Calculated properties

## Ta<sub>4</sub>C<sub>2</sub>N (R-3m, no. 166)
r2SCAN results
magnetization M: 0.00 μB per atom

## BiPb<sub>2</sub>SbO<sub>6</sub> (R-3, no. 148)
r2SCAN results
magnetization M: 0.00 μB per atom

## CsLu4In5 (P4/mmm)
PBE results
magnetization M: 0.00 μB per atom

## Li4AgCl5 (I4/mmm)
r2SCAN+rVV10 results
magnetization M: 0.00 μB per atom

## CePbBa<sub>2</sub>O<sub>6</sub> (R-3, no. 148)
r2SCAN+rVV10 results
magnetization M: 0.00 μB per atom

## Zr<sub>3</sub>C<sub>2</sub> (Fddd, no. 70)
r2SCAN results
magnetization M: 0.00 μB per atom

## BaI<sub>2</sub> (R3m, no. 160)
r2SCAN+rVV10 results
magnetization M: 0.00 μB per atom

## CdClF (P4/nmm, no. 129)
HSE06 results
magnetization M: 0.00 μB per atom